First-principles data

We ran r²SCANh on Ga2SrO4 in P2_1/c, no. 14 and found that its unit cell volume is 799.1 Å³ and its number of atoms in the cell is 56.
We ran PET-OMat-S (machine-learned potential) on AlNi2Ru4Ti2Si3 in I4mm, no. 107 and found that its unit cell volume (Z = 2) is 312.7 Å³.